Simulation summary

DFT-r2SCAN predicts that Pt<sub>6</sub>NiMg<sub>5</sub> in Immm has a V/N of 15.0 Å³/atom. HSE06 with spin–orbit coupling predicts that ordered AlAs<sub>0.5</sub>P<sub>0.5</sub> in P-4m2 has a Seebeck coefficient at zero doping and 900 K with 1/τ(E) ∝ DOS(E) of -950 μV/K. HISS gives ScY<sub>2</sub>N<sub>3</sub>(010) in Immm (7.1 Å thick) (remark: doubtful: it includes the strain energy of another functional's geometry) a surface energy of 1.18 J/m2. DFT-r2SCAN predicts that Ni<sub>2</sub>CoTa in Pmmn has a calculated electronic band gap E<sub>g</sub> with SOC included of 0.00 eV.